Simulation summary

BaAgSF (P4/nmm, no. 129) / DFT-r2SCAN / average on-site IFC (Ag): 36 N/m / average on-site IFC (Ba): 96 N/m / average on-site IFC (S): 72 N/m / average on-site IFC (F): 63 N/m
Eu(OH)Br (C2/m) / DFT-r2SCAN / average on-site IFC (Eu): 107 N/m / average on-site IFC (O): 342 N/m / average on-site IFC (H): 277 N/m / average on-site IFC (Br): 41 N/m
NaZnSiO3(OH) (P2_12_12_1) / DFT-r2SCAN / average on-site IFC (Na): 40 N/m / average on-site IFC (Zn): 197 N/m / average on-site IFC (H): 200 N/m / average on-site IFC (Si): 746 N/m / average on-site IFC (O): 325 N/m
cadmium metaarsenate (P$\bar{3}$1m, no. 162) / DFT-r2SCAN / average on-site IFC (Cd): 117 N/m / average on-site IFC (As): 595 N/m / average on-site IFC (O): 283 N/m
MgInAlTe$_{4}$ (I$\bar{4}$, no. 82) / r²SCAN+rVV10 / average on-site IFC (Mg): 77 N/m / average on-site IFC (In): 116 N/m / average on-site IFC (Al): 136 N/m / average on-site IFC (Te): 101 N/m
Mn$_{2}$VF$_{6}$ (P4$_{2}$/mnm, no. 136) / r²SCAN+U / average on-site IFC (Mn): 163 N/m / average on-site IFC (V): 245 N/m / average on-site IFC (F): 101 N/m
Ag$_{2}$AsPS$_{4}$ (P1, no. 1) / r²SCAN+rVV10 / average on-site IFC (Ag): 59 N/m / average on-site IFC (As): 173 N/m / average on-site IFC (P): 203 N/m / average on-site IFC (S): 141 N/m
zinc tellurite (Pbca, no. 61) / DFT-r2SCAN / average on-site IFC (Zn): 151 N/m / average on-site IFC (Te): 483 N/m / average on-site IFC (O): 213 N/m
alphaII-vanadium oxyphosphate / r²SCAN+rVV10 / average on-site IFC (V): 652 N/m / average on-site IFC (P): 942 N/m / average on-site IFC (O): 353 N/m
cadmium(II) sulfide (R3m, no. 160) / r²SCAN+rVV10 / average on-site IFC (Cd): 99 N/m / average on-site IFC (S): 127 N/m
ZnSnO$_{2}$ (C2/m, no. 12) / DFT-r2SCAN / average on-site IFC (Zn): 162 N/m / average on-site IFC (Sn): 172 N/m / average on-site IFC (O): 162 N/m
Rb$_{2}$LiNiCl$_{6}$ (P$\bar{3}$m1, no. 164) / r²SCAN+U+rVV10 / average on-site IFC (Rb): 24 N/m / average on-site IFC (Li): 32 N/m / average on-site IFC (Ni): 168 N/m / average on-site IFC (Cl): 53 N/m
Cu3Au-type MnZn$_{3}$ / DFT-r2SCAN / average on-site IFC (Mn): 116 N/m / average on-site IFC (Zn): 88 N/m
β-tantalum metal (P4$_{2}$/mnm, no. 136) / DFT-r2SCAN / average on-site IFC (Ta): 196 N/m
Cu$_{2}$ScO$_{4}$ (I4$_{1}$/a, no. 88) / DFT-r2SCAN / average on-site IFC (Cu): 334 N/m / average on-site IFC (Sc): 169 N/m / average on-site IFC (O): 214 N/m
BaFe2(PO4)2 (P1) / r²SCAN+U / average on-site IFC (Ba): 68 N/m / average on-site IFC (Fe): 158 N/m / average on-site IFC (P): 983 N/m / average on-site IFC (O): 320 N/m